DFT results

HSE06 run on Ag3HfF7 [Cm], (010) surface, ending in AgF over F, from the bulk band edges finished: surface ionization energy = 7.67 eV
r2SCAN run on Ti₄ZrN₆ [#63], dilute Cu solute finished: copper heat of solution = 1.06 eV, copper solution energy E_sol at saturation = 1.06 eV, V(cell with one Cu solute) − V(pristine cell) = 1.1 Å3, heat of solution at saturation minus that from the element = 0.00 eV
r2SCAN run on CuZr₃Hf₃Sb₂ [#189] finished: EFG Vzz (Sb) = 1.10 ×10²¹ V/m², asymmetry parameter of the electric field gradient at Sb = 0.00, magnitude of the Sb quadrupole coupling constant = 14.5 MHz, highest-frequency Sb NQR line = 4.34 MHz
r2SCAN run on Y4ScZn5 [P4/mmm] finished: wavelength of the dip in reflectivity = 400 nm, dip reflectance = 46 %
r2SCAN with HSE06 band edges run on BaAl₂P₄O₁₄ [#2], Oᵢ, growth conditions most conducive to defect formation finished: formation energy (EF = Eg/2) = 1.71 eV
r2SCAN+U+rVV10 run on In₂Mn₃F₈ [#12] finished: percent expansion of the a axis for 1% volume expansion = 0.81, relative change in lattice constant b (%) for a volume expansion of 1% = 0.10, percent change in lattice parameter c per 1% change in volume = 0.07
r2SCAN+rVV10 shifted to the HSE06 gap run on Gd2Cl3 [C2/m] finished: n(0) = 2.60, electronic dielectric constant = 6.77, real refractive index (589 nm) = 2.58, Δn (long-wavelength limit) = 0.201, birefringence at 589 nm = 0.443, optical absorption edge at 1 μm⁻¹ (direct transitions only) = 1.28 eV
r2SCAN run on Ni₃Ca₃Si₂ [#62] finished: theoretical band gap = 0.00 eV
r2SCAN run on CuIrRhBa [#160] finished: bare Drude plasma energy = 4.01 eV, lowest principal unscreened plasma frequency = 1.49 eV, lowest plasmon energy = 9.34 eV, opaque-surface solar absorptance α_sol = 49 %, visible light transmission (VLT) through a 10 nm film = 28 %, energy width ΔE of the hyperbolic window = 0.28 eV
r2SCAN run on Ga₄PdSc [#63] finished: mean Bader atomic volume of scandium = 12.3 Å3, mean Bader atomic volume of palladium = 19.9 Å3, mean Bader atomic volume of gallium = 17.5 Å3
r2SCAN run on ZrNi2 [Fd-3m] finished: E_form = -0.39 eV per atom
WC run on HfZrN₂ [#51] finished: theoretical band gap = 0.00 eV